r2SCAN meta-GGA run on CoNi2Cu in P4/mmm finished: lightness (L*) = 85, color coordinate a* = 1, CIELAB b* (+ yellow, − blue) = 6, CIELAB chroma C* = 6
r2SCAN meta-GGA run on L12 UTl3 finished: real part of the dielectric constant at a wavelength of 633 nm = -16, Im(ε) at 633 nm = 20
r2SCAN+rVV10 run on P4/nmm CuMnAs(110) on Pnma Ni3B(001) finished: separation work = 2.88 J m⁻², shortest interatomic distance across the interface = 2.22 Å, contact potential across the interface = -0.99 eV
RPBE run on Mn2Fe3Ga3 in Pmmm, No. 47, (001) slab finished: ΔE_H (RPBE) = 0.07 eV, CH3 adsorption energy using the revised PBE functional of Hammer, Hansen and Nørskov = 1.11 eV, RPBE adsorption energy of H relative to that of CH3 = -1.03 eV
r2SCAN+U run on CuVO3 in Im-3, No. 204 finished: crystallographic density D_x = 5.68 g cm⁻³, decomposition energy ΔE_d (compound minus competing phases) = 68 meV per atom, density of states at the Fermi energy = 0.07 per eV per atom
HSE06 hybrid DFT run on CsRb2MnBr5 in I4/mcm, No. 140 finished: calculated minimum direct band gap = 5.01 eV
r2SCAN meta-GGA run on Ce3EuErN5 in P-3m1, No. 164 (remark: 4f moments left out; the magnetic order is undecided) finished: highest magnetic moment on any atom = 6.56 μB, net magnetization = 0.62 T, magnitude of the spin polarization at the Fermi level = 76 %, E(lowest non-FM order) − E(FM) = 0.0 meV per magnetic atom
PET-OMAD-S (machine-learned potential) run on RbTlSe in R3m, No. 160 finished: average volume per atom = 36.1 Å^3/atom